Calculated properties

1. Ag8SiS6 in Pna21: r²SCAN shifted to the HSE06 gap theoretical onset above band gap 0.16 eV, onset of direct absorption at 10 per μm 2.87 eV, direct absorption at 589 nm 3.9 per μm, efficiency of an ideal solar cell 0.5 μm thick by direct absorption 24.1 %
2. HfTiSe2Te2 in P3m1, P substituting for Te (site 2 of 4), 1 in 12: rVV10 substitution energy 0.7 eV
3. pirquitasite (silver zinc tin sulfide) in I-4: r²SCAN energy above hull 0.0 meV/atom, cohesive energy 3.28 eV/atom, density 4.77 g/cm³, formation energy with spin-orbit coupling -0.496 eV/atom; vs expt.: density 4.822 g/cm³ (pirquitasite, X-ray density, natural mineral)
4. Cr2Se2IBr in Pmm2: r²SCAN+rVV10 shifted to the HSE06 gap theoretical onset above band gap 0.09 eV, onset of direct absorption at 10 per μm 1.25 eV, efficiency of an ideal solar cell 0.5 μm thick by direct absorption 28.0 %
5. LaRhSi in P213: r²SCAN field gradient Vzz (La) -0.79 ×10²¹ V/m², field gradient's asymmetry (La) 0.00, quadrupole coupling size (La) 3.95 MHz, highest NQR line (La) 0.847 MHz, field gradient Vzz (Rh) 11.4 ×10²¹ V/m², field gradient's asymmetry (Rh) 0.00
6. Sc6TeO12 in R-3, Te antisite on the Sc site (TeSc), in the growth that favours it most: r²SCAN with HSE06 band edges (remark: further charges may be stable) formation energy with Fermi level at valence band top (charge +3) -6.12 eV, formation energy with Fermi level at valence band top (charge +2) -3.85 eV, formation energy with Fermi level at valence band top (charge +1) -1.90 eV
7. SrCaP2 in P-62m, As substitutional on P (AsP), site 2e at 0 0 0.19, in the growth that favours it most: r²SCAN+rVV10 with HSE06 band edges formation energy with Fermi level at valence band top (charge 0) 0.14 eV, formation energy with Fermi level at valence band top (charge -1) 1.11 eV, formation energy with Fermi level at valence band top (charge -2) 2.27 eV
8. Sr2Sc2(B2O5)(BO3)2 in P-1, O-site vacancy (VO), site 2i at 0.04 0.24 0.56: DD-RSH-CAM transition level above valence band (+2/0) 5.38 eV, transition level below conduction band (+2/0) 3.32 eV, transition level above valence band (0/-1) 7.22 eV, transition level below conduction band (0/-1) 1.48 eV, transition level above valence band (-1/-2) 7.39 eV, transition level below conduction band (-1/-2) 1.31 eV
9. C14H10O4S2 in C2/c: r²SCAN+rVV10 field gradient Vzz (S) -25.9 ×10²¹ V/m², field gradient's asymmetry (S) 0.75, quadrupole coupling size (S) 43.5 MHz, highest NQR line (S) 23.7 MHz
10. Ti6Nb5Pd in Immm: r²SCAN plasma frequency 3.72 eV, rms Fermi velocity 2.54 ×10⁵ m/s, resistivity times mean free path 9.88 ×10⁻¹⁶ Ω m², lowest plasma frequency 3.15 eV, highest plasma frequency 4.43 eV, resistivity times mean free path along best axis 7.06 ×10⁻¹⁶ Ω m²
11. V2PtSi2 in P4/mbm: r²SCAN states at Fermi level with spin-orbit coupling 0.15 per eV per atom, cohesive energy with spin-orbit coupling 5.37 eV/atom
12. In3AlP4 in P-43m, C on P's site, in the growth that favours it most: r²SCAN with HSE06 band edges formation energy with Fermi level in mid gap 2.07 eV